- GeHTe [P-1]: HSE06 hybrid DFT computed smallest valence-to-conduction band separation at the same k-point 0.63 eV, computed band gap with SOC 0.35 eV, computed smallest direct gap including spin–orbit coupling (SOC) 0.61 eV